According to r2SCAN, with independent particles, L12 Ni3Pt has a film's extinction coefficient k at 365 nm of 3.05 and a film's refractive index n at 365 nm of 1.41. According to r2SCAN, with independent particles, Tc4Al11 [P-1] has a film's extinction coefficient k at 365 nm of 2.31 and a film's refractive index n at 365 nm of 3.78.